With r²SCAN, we obtain for La2 Ni1 Pd4 Sb3 (P-4m2) a closest Ni–Pd contact distance of 2.58 Å, a closest Pd–Sb contact distance of 2.58 Å and a closest La–Sb contact distance of 3.44 Å.

With GGA-PBEsol, we obtain for Ag1 H6 Rb1 Si1 (P312) a lowest zone-center optical phonon frequency (negative if imaginary) of -62.99 cm⁻¹.